Calculated properties

1. hexagonal MoN (10-10)/tetragonal PrSF (001) stack: r2SCAN+rVV10 with HSE06 band edges (remark: this method failed a lab check: a barrier's change between two metals on one substrate; 4f levels left out) Schottky barrier Φn 0.204 eV, Schottky barrier Φp 1.87 eV
2. I4/mcm Hf2Si(101) on F-43m ZnS(110): r2SCAN+rVV10 with HSE06 band edges (remark: this method failed a lab check: a barrier's change between two metals on one substrate) Schottky barrier Φn 1.25 eV, Schottky barrier Φp 2.15 eV
3. Mo in place of Co at the interface of CoSi2(001) on Si(001), with half a plane of Co, 1.69×10¹⁴ per cm²: HSE06 (remark: another sort of site lies lower; a lone dopant may differ; an idealized interface; the same calculation in r2SCAN failed its lab check) n-type Schottky barrier ΦBn 0.61 eV, SBH for holes 0.55 eV
4. cubic TbMg (111)/tetragonal CsN3 (110) stack: r2SCAN+rVV10 with HSE06 band edges (remark: this method failed a lab check: a barrier's change between two metals on one substrate; 4f levels left out) Schottky barrier Φn 0.913 eV, Schottky barrier Φp 4.49 eV
5. Pd2As on 4H-SiC (0001): r2SCAN with HSE06 band edges (remark: this method failed its lab check) Schottky barrier Φn 1.41 eV, Schottky barrier Φp 1.73 eV
6. R32 Ni3S2(10-11) on I-42m Cu2CdSnTe4(001): r2SCAN+rVV10 with HSE06 band edges (remark: this method failed a lab check: a barrier's change between two metals on one substrate) Schottky barrier Φn 0.34 eV, Schottky barrier Φp 0.18 eV
7. MoSi2 on ZnO(0001): r2SCAN with HSE06 band edges (remark: this method failed its lab check) Schottky barrier Φn -0.99 eV, Schottky barrier Φp 3.49 eV
8. Rh2Ge on Si (111): r2SCAN with HSE06 band edges Schottky barrier Φn 0.71 eV, Schottky barrier Φp 0.41 eV
9. TiN(001) on KCl(001) (rock salt structure): r2SCAN+rVV10 with HSE06 band edges Schottky barrier Φn 1.77 eV
10. P63/mmc La(0001) on F-43m BAs(110): r2SCAN+rVV10 with HSE06 band edges (remark: this method failed a lab check: a barrier's change between two metals on one substrate) Schottky barrier Φn 1.38 eV, Schottky barrier Φp 0.372 eV
11. MoSi2 on In2AsP (110): r2SCAN with HSE06 band edges (remark: this method failed a lab check: a barrier's change between two contacts on one III–V crystal; this method failed a lab check: a barrier's change between two nitrides or other such compounds on Si or Ge) Schottky barrier Φn -0.21 eV, Schottky barrier Φp 0.96 eV
12. P4/mmm FePd(001) on R-3m Ba3P2O8(01-15): r2SCAN+rVV10 with HSE06 band edges (remark: this method failed a lab check: a barrier's change between two metals on one substrate) Schottky barrier Φn 2.19 eV, Schottky barrier Φp 4.86 eV
13. Pt on F-terminated diamond (001): r2SCAN with HSE06 band edges (remark: this method failed its lab check) Schottky barrier Φn 2.53 eV, Schottky barrier Φp 2.77 eV
14. monoclinic Ni5Ge3 (001)/cubic BP (111)B stack: r2SCAN+rVV10 with HSE06 band edges (remark: this method failed a lab check: a barrier's change between two metals on one substrate) Schottky barrier Φn 1.51 eV, Schottky barrier Φp 0.439 eV
15. cubic ScSe (100)/cubic ZnGa2O4 (100) stack: r2SCAN+rVV10 with HSE06 band edges (remark: this method failed a lab check: a barrier's change between two metals on one substrate) Schottky barrier Φn 0.0405 eV, Schottky barrier Φp 4.38 eV
16. VB2 on AlGaN2(0001): r2SCAN with HSE06 band edges (remark: this method failed its lab check) Schottky barrier Φn 2.10 eV, Schottky barrier Φp 2.09 eV
17. P-6m2 ZrTe(10-11) on P42/mnm MgF2(100), fit 4: r2SCAN+rVV10 with HSE06 band edges (remark: this method failed a lab check: a barrier's change between two metals on one substrate) Schottky barrier Φn 1.57 eV, Schottky barrier Φp 8.06 eV
18. Sm on GaSb (001): r2SCAN with HSE06 band edges (remark: this method failed a lab check: a barrier's change between two contacts on one III–V crystal; this method failed a lab check: a barrier's change between two nitrides or other such compounds on Si or Ge; 4f levels left out) Schottky barrier Φn 0.0418 eV, Schottky barrier Φp 0.496 eV
19. TiN (100) contact to phosphorene monolayer: r2SCAN+rVV10 with HSE06 band edges (remark: this method failed a lab check: a barrier's change between two contacts, against spectra) Schottky barrier Φn 0.180 eV, Schottky barrier Φp 1.34 eV
20. Ta0.9Al0.1O2.4 on GaN: r2SCAN with hybrid band edges (remark: a learned potential made the glass; this method failed a lab check: barrier for electrons) electron injection barrier 1.315 eV
21. cubic Mo (100)/orthorhombic Cu2MgSiS4 (110) stack: r2SCAN+rVV10 with HSE06 band edges (remark: this method failed a lab check: a barrier's change between two metals on one substrate) Schottky barrier Φn 1.54 eV, Schottky barrier Φp 1.56 eV
22. F as an interstitial at the interface of TiC(111) on 4H-SiC(000-1), 3.05×10¹⁴ per cm²: r2SCAN (remark: the cell has a built-in field; a lone dopant may differ; an idealized interface; this method failed its lab check on Si and Ge) n-type Schottky barrier ΦBn 1.14 eV, SBH for holes 1.46 eV
23. Cu (110) contact to Sb2Te3 monolayer: r2SCAN+rVV10 with HSE06 band edges (remark: the sheet didn't stay whole; this method failed a lab check: a barrier's change between two contacts, against spectra) Schottky barrier Φn -0.291 eV, Schottky barrier Φp 1.025 eV
24. ScSn2 on Si (110): r2SCAN with HSE06 band edges (remark: this method failed its lab check) Schottky barrier Φn 0.43 eV, Schottky barrier Φp 0.69 eV
25. TiSi on Si (110), with Sb segregated at the interface: r2SCAN with HSE06 band edges (remark: this method failed its lab check) Schottky barrier Φn 0.38 eV, Schottky barrier Φp 0.74 eV
26. Co on AlSb (001): r2SCAN with HSE06 band edges (remark: this method failed a lab check: a barrier's change between two contacts on one III–V crystal; this method failed a lab check: a barrier's change between two nitrides or other such compounds on Si or Ge) Schottky barrier Φn 1.05 eV, Schottky barrier Φp 0.52 eV
27. cubic Nb (110)/cubic CaS (100) stack: r2SCAN+rVV10 with HSE06 band edges (remark: this method failed a lab check: a barrier's change between two metals on one substrate) Schottky barrier Φn 0.225 eV, Schottky barrier Φp 3.17 eV
28. cubic PrHg (110)/triclinic HfZrO4 (001) [baddeleyite (001)] stack: r2SCAN+rVV10 with HSE06 band edges (remark: this method failed a lab check: a barrier's change between two metals on one substrate; 4f levels left out) Schottky barrier Φn 0.69 eV, Schottky barrier Φp 4.68 eV
29. cubic Cu (100)/tetragonal MgSiAs2 (001) stack: r2SCAN+rVV10 with HSE06 band edges (remark: this method failed a lab check: a barrier's change between two metals on one substrate) Schottky barrier Φn 1.09 eV, Schottky barrier Φp 0.667 eV
30. cubic Cu (100)/tetragonal AlGaAs2 (001) [zincblende (100)] stack: r2SCAN+rVV10 with HSE06 band edges (remark: this method failed a lab check: a barrier's change between two metals on one substrate) Schottky barrier Φn 0.97 eV, Schottky barrier Φp 0.78 eV
31. cubic Ta (100)/orthorhombic Sr3SiO (010) stack: r2SCAN+rVV10 with HSE06 band edges (remark: this method failed a lab check: a barrier's change between two metals on one substrate) Schottky barrier Φn 0.619 eV, Schottky barrier Φp 0.0644 eV
32. Na on AlGaAs2 (001): r2SCAN with HSE06 band edges (remark: this method failed a lab check: a barrier's change between two contacts on one III–V crystal; this method failed a lab check: a barrier's change between two nitrides or other such compounds on Si or Ge) Schottky barrier Φn 0.966 eV, Schottky barrier Φp 0.773 eV